## KLiZrS3 (space group P2_1/m, no. 11)
DFT-r2SCAN results
effective mass of electrons: 1.10 mₑ